DFT results

With PET-OMAD-S (machine-learned potential), we obtain for Pb2SeTe in Pmmn a conventional cell volume of 247.6 Å³ and a number of atoms in the cell of 8. Calculations on ε-FeSi-type NiSi with HSEsol yield a conventional cell volume of 86.92 Å³ and a number of formula units Z of 4.